Calculated properties

- CsCl-type PdHf: r²SCAN average Bader volume of Hf 14.2 Å^3, average Bader volume of Pd 22.0 Å^3
- Cu<sub>3</sub>Nb<sub>4</sub> (space group P6/mmm): vdW-DF-cx computed VBM–CBM gap 0.00 eV